Computed values

| Crystal | Space group | Theory | Volume of the unit cell (12 atoms) [Å³] | Volume per atom [Å³] |
|---|---|---|---|---|
| MoTcAs | Pnma, No. 62 | DFT-r2SCAN | 180.0 | 15.00 |